Simulation summary

DFT-r2SCAN run on O12 Pb4 Ti1 Zr3 (P1, no. 1) finished: electronic dielectric constant = 5.78, ε_ion = 83.1, n = 2.40, birefringence magnitude = 0.079, R (below Eg) = 0.170, electronic polarizability = 41.3 Å³ per formula unit
DFT-r2SCAN run on Ba1 O17 Si5 Y4 (P21/m, no. 11) finished: electronic dielectric constant = 3.05, ε_ion = 6.60, n = 1.75, birefringence magnitude = 0.030, R (below Eg) = 0.074, electronic polarizability = 35.0 Å³ per formula unit